Simulation summary

DFT (r2SCAN) predicts that Ge₄Pb₃Si (Pmm2, No. 25) has a cell volume (8 atoms) of 230.9 Å³.
BEEF-vdW gives LaNiC₂ (lanthanum nickel carbide) (Amm2, No. 38) a cell volume (Z = 2) of 113.6 Å³.
DFT (r2SCAN) gives cubic double perovskite barium magnesium tungstate a cell volume (Z = 4) of 533.6 Å³ and a volume per atom of 13.34 Å³.
r2SCAN+rVV10 predicts that MoGeO2 (C2/m) has a cell volume of 92.65 Å³ and a number of atoms in the cell of 8.
r2SCAN+D4 gives La4Ir2Te (R-3m) a cell volume (hexagonal axes) of 661.7 Å³ and a number of atoms in the cell of 21.
r2SCAN+rVV10 predicts that Ni₂Si (dinickel silicide) (P6̄2m, No. 189) has a cell volume (Z = 3) of 95.37 Å³.
r2SCANh gives CaMnO₃ (calcium manganite) (Pnma, No. 62) a cell volume (Z = 4) of 203.2 Å³.
DFT (PBE) gives FePd (iron palladium) (R3̄m, No. 166) a cell volume (hexagonal axes) of 83.49 Å³ and a number of atoms in the cell of 6.
r2SCAN+rVV10 gives CuFPSr (P4/nmm, No. 129) a cell volume of 135.0 Å³ and a number of formula units Z of 2.
DFT (r2SCAN) gives NaCl (sodium chloride) (remark: doubtful) a cell volume (Z = 4) of 174.3 Å³ and a volume per atom of 21.79 Å³.
DFT (r2SCAN) predicts that Ir₃Ti₂Zn₂ (C2/m, No. 12) has a cell volume of 207.8 Å³ and a number of formula units Z of 2.
PBE+U predicts that B₂GdLuNi₈ (P6/mmm, No. 191) has a cell volume (Z = 1) of 147.6 Å³ and a volume per atom of 12.30 Å³.
DFT (LDA) predicts that ZrSi (zirconium monosilicide) (Fm3̄m, No. 225) has a cell volume of 149.1 Å³ and a number of atoms in the cell of 8.
DFT (r2SCAN) predicts that ScIn17Al6O36 (P1) has a cell volume of 706.2 Å³ and a number of formula units Z of 1.
r2SCAN+rVV10 gives Br₄PbRa (P4/mmm, No. 123) a cell volume of 217.7 Å³ and a number of formula units Z of 1.
SevenNet-l3i5 (machine-learned potential) predicts that AgAl₄NiPt₂ (Amm2, No. 38) (remark: doubtful: it relaxed to a cell whose proportions differ from the given one's by over 8%) has a cell volume (16 atoms) of 232.5 Å³ and a volume per atom of 14.53 Å³.
vdW-DF-C09 gives Br₉Cs₃Pb₂Sn (P3̄m1, No. 164) a cell volume of 582.5 Å³ and a number of atoms in the cell of 15.
r2SCAN+rVV10 gives CScY (C2/m, No. 12) a cell volume of 242.9 Å³, a number of atoms in the cell of 12 and a volume per atom of 20.24 Å³.
r2SCAN+D4 predicts that SbSeTe (C2/m, No. 12) has a cell volume of 369.6 Å³ and a number of formula units Z of 4.
DFT (PBEsol) gives AgCd₂Sn (F4̄3m, No. 216) a cell volume (16 atoms) of 344.2 Å³.
rMS-RPBEl gives AgCu₂Ni₂Pd (Cmmm, No. 65) a cell volume (12 atoms) of 180.6 Å³.
DFT (r2SCAN) predicts that GeSiTi₂ (Pmmm, No. 47) has a cell volume of 61.08 Å³ and a number of formula units Z of 1.
r2SCAN+rVV10 gives AlCdSSb (R3m, No. 160) a cell volume (hexagonal axes) of 324.0 Å³, a number of formula units Z of 3 and a volume per atom of 27.00 Å³.
optB88-vdW gives Nb₃Rh (Pm3̄n, No. 223) a cell volume of 137.9 Å³ and a number of formula units Z of 2.